## C16H28N2O4 in #2
r²SCAN+rVV10 results
elastic modulus c45: 3.2 GPa
elastic modulus c46: -2.9 GPa
elastic modulus c56: -2.1 GPa

## ZrHg3 in #221, (111) facet, ZrHg3-terminated, with ZrHg3 beneath
r2SCAN meta-GGA results
mean in-plane tensile surface stress: 1.5 N/m

## Sc6ZnSb2 in #189
r2SCAN meta-GGA results
average Sc Bader charge: 1.23 e
average Zn Bader charge: -2.83 e
average Sb Bader charge: -2.29 e

## FeRh4Cu in #123
r2SCAN meta-GGA results
average Fe Bader charge: 0.60 e
average Rh Bader charge: -0.20 e
average Cu Bader charge: 0.19 e

## SiO2 in #122
r2SCAN meta-GGA results
energy above the ground-state hull: 6 meV atom⁻¹
cohesive energy (E_coh): 6.47 eV/atom
density ρ: 2.23 g/cm3
experimental value: SiO2 (amorphous, fused quartz glass): density 2.2 g/cm³ (293 K); SiO2 (phase not stated): cohesive energy 6.25 eV per atom (from heats of formation and atomization)

## Rb3Ce3ZrS8 in #166
HSE06 hybrid DFT results
calculated electronic band gap: 2.48 eV

## ZnBi in #194
r²SCAN+rVV10 results
volume-specific absorption cross-section σ_abs/V of a small sphere in H₂O (400–700 nm): 9.5 μm²/μm³
volume-specific absorption cross-section σ_abs/V of a small sphere in H₂O (700–1350 nm): 3.4 μm²/μm³

## TcB3O8 in Pna21
r²SCAN+rVV10 results
average volume per atom: 13.9 Å^3/atom

## Cu2CdBr4 in #121
r²SCAN+rVV10 results
K0: 26 GPa

## Na4TeO5 in #2
r2SCAN meta-GGA results
K0: 66 GPa

## AgIn3Sn2S8 in #160
r2SCAN meta-GGA results
ρλ figure of merit along the worst transport axis: 860 ×10⁻¹⁶ Ω m²

## Ca2AgSi2 in #12
r2SCAN meta-GGA results
Im ε_inter at ħω = 0.5 eV: 10
Im ε_inter at ħω = 0.75 eV: 9.6
Im ε_inter at ħω = 1 eV: 6.9
Im ε_inter at ħω = 1.25 eV: 11
Im ε_inter at ħω = 1.5 eV: 11
Im ε_inter at ħω = 2 eV: 11

## Y4SbSe3 in #166
r²SCAN, from the Fermi surface results
mean intraband plasma frequency: 4.49 eV

## W2MoSe4S2 in #156
r²SCAN+rVV10 results
shortest W–S distance: 2.43 Å
shortest Mo–Se distance: 2.52 Å
shortest W–Se distance: 2.52 Å

## LaYSn in I4/mmm
r2SCAN meta-GGA results
calculated E_gap with SO coupling: 0.00 eV

## BiHfSe in #156
r²SCAN+rVV10 results
Im ε_inter at ħω = 3 eV: 8.7
Im ε_inter at ħω = 5 eV: 6.3